DFT results

With r2SCAN, we obtain for BaMgPd2 (space group R-3m) an average atomic basin volume of barium from Bader analysis of 29.6 Å^3, an average atomic basin volume of magnesium from Bader analysis of 8.5 Å^3 and an average atomic basin volume of palladium from Bader analysis of 31.3 Å^3. With r2SCAN, we obtain for BaB4S7 (space group Pmn2_1) a largest linear electro-optic coefficient of 1.49 pm/V, a maximum electro-optic figure of merit n³r of 22.1 pm/V and a highest n³r normalized by the relative permittivity in the field direction of 2.25 pm/V. With r2SCAN shifted to the HSE06 gap, we obtain for LiGeSbO5 (space group C2/c) an energy at which direct absorption first reaches 1 per micrometre of 4.91 eV, a calculated blueshift of the absorption onset from the bandgap of 0.52 eV, an energy at which direct absorption first reaches 10 per micrometre of 5.45 eV, a linear absorption coefficient (direct transitions, 589 nm) of 0.00 per μm and a η_max of an ideal 0.5 μm thick solar cell (direct transitions only) of 0.0 %. Calculations on Ta2MoO8 (space group Cmm2) with PET-OMat-S (machine-learned potential) yield a volume of 14.1 A^3/atom. With r2SCAN, we obtain for apatite-type Ba2La3Si3O12F a principal component of the electric field gradient at the barium site of -2.78 ×10²¹ V/m², a η_Q(Ba) of 0.00, a Ba quadrupolar coupling magnitude of 15.9 MHz, a highest-frequency Ba NQR line of 7.94 MHz, a principal component of the electric field gradient at the lanthanum site of 9.11 ×10²¹ V/m² and a η_Q(La) of 0.62. With G₀W₀@r2SCAN, we obtain for NaCl-type yttrium monotelluride a G0W0 quasiparticle lifetime of electrons 2 eV above the Fermi level of 2.9 fs, an electron λ_inel (2 eV, G₀W₀) of 1.4 nm and an electron λ_inel (5 eV, G₀W₀) of 0.7 nm. Calculations on Pt2Ag3Au3 (space group Immm) with r2SCAN yield a calculated VBM–CBM gap of 0.00 eV. With r2SCAN with hybrid band edges, we obtain for a-Dy0.7Hf0.3O1.65 in contact with 4H-SiC (remark: a learned potential made the glass; this method failed a lab check: barrier for electrons; 4f levels left out) a conduction band offset (barrier for electrons) of 0.062 eV. Calculations on Sc4Ir3Ag (space group R-3m) with r2SCAN yield an occupation n_3d per Sc atom of 1.9, a centre of gravity of the occupied Sc 3d states with respect to the Fermi energy of -2.64 eV, an occupation n_5d per Ir atom of 8.1, a centre of gravity of the occupied Ir 5d states with respect to the Fermi energy of -2.87 eV, an occupation n_4d per Ag atom of 9.7 and a centre of gravity of the occupied Ag 4d states with respect to the Fermi energy of -5.66 eV. Calculations on Y5Ga2Sb (space group I4/mcm) with r2SCAN yield a ratio of absorption cross-section to particle volume for a small sphere suspended in water at wavelengths of 400 to 700 nm of 20 μm²/μm³ and a ratio of absorption cross-section to particle volume for a small sphere suspended in water at wavelengths of 700 to 1350 nm of 5.7 μm²/μm³. With PBEsol+D3(BJ), we obtain for UPd2Sn3 (space group P6/mmm) (remark: not the ground state) a magnetization M of 0.48 μB/atom. Calculations on CaTeS2Br (space group P21/m) with r2SCAN+rVV10 yield a heat of formation of -1.09 eV/atom.